Simulation summary

- Na2SrPuBr8 (P2/m): r2SCAN+rVV10 cell volume 399.2 Å³, number of atoms in the cell 12
- GeIr2Sr (R-3m, no. 166): r2SCAN meta-GGA cell volume (hexagonal axes, 12 atoms) 267.6 Å³, volume per atom 22.30 Å³
- LaSe3Ta (C2/m, no. 12): r2SCAN meta-GGA cell volume 488.4 Å³, number of atoms in the cell 20
- FeMnNi9Pt (P4mm, no. 99): SevenNet-l3i5 (machine-learned potential) cell volume 136.3 Å³, number of formula units Z 1